First-principles data

HSE06+D3 predicts that Sc2TeSe2 (Immm, no. 71) has an enthalpy of formation of -1.76 eV per atom. r²SCAN predicts that ScGa2N3 (R3m, no. 160) has an enthalpy of formation of -1.02 eV per atom. r2SCAN+rVV10 predicts that Ni2SbSe3 (R-3m, no. 166) has an enthalpy of formation of -0.25 eV per atom. GGA-PBEsol predicts that AuGaSTe (Cc, no. 9) has an enthalpy of formation of -0.28 eV per atom. HSE06 predicts that ZrNi6Si4 (P-6m2, no. 187) has an enthalpy of formation of -0.71 eV per atom. PET-OMAD-S+D3(BJ) (machine-learned potential) gives KRb2InCl6 (R-3, no. 148) an enthalpy of formation of -1.80 eV per atom. r²SCAN gives Ni5ZnAl2 (Cmmm, no. 65) an enthalpy of formation of -0.46 eV per atom. HSE06 predicts that SnVO4 (Cmmm, no. 65) has an enthalpy of formation of -2.10 eV per atom.